| Crystal | Symmetry | Method | Result |
|---|---|---|---|
| SnPbSTe | C2/m | HISS | volume of the conventional unit cell 464.5 Å³; number of formula units Z 4 |
| SnHfO$_{4}$ | P4/mmm | DFT (LDA) | volume of the unit cell (Z = 1) 63.47 Å³; volume per atom 10.58 Å³ |
| Lu$_{6}$O$_{3}$N$_{2}$ | C2/m | DFT (PBEsol) | unit cell volume 307.2 Å³; number of atoms in the cell 22; volume per atom 13.96 Å³ |
| ZnBeMgTe$_{3}$ | P3m1 | DFT (LDA) | volume of the conventional unit cell 159.5 Å³; number of formula units Z 1; volume per atom 26.59 Å³ |
| YSeF | P6$_{3}$mc | DFT (PBEsol) | volume of the unit cell (6 atoms) 122.3 Å³ |
| HfZr2Ga2 | P4/mbm | DFT (r2SCAN) | unit cell volume 197.1 Å³; number of formula units Z 2 |
| MoHfN | P4/nmm | optB88-vdW | cell volume V 79.56 Å³; number of atoms in the cell 6 |
| Hf2RuAu6 | C2/m | DFT (PBEsol) | unit cell volume (Z = 2) 307.7 Å³ |